{"formula": "ZnAl3", "sg": "#194", "xc": "SevenNet-0 (machine-learned potential)", "cell volume [Å³]": 130.7, "number of atoms in the cell": 8}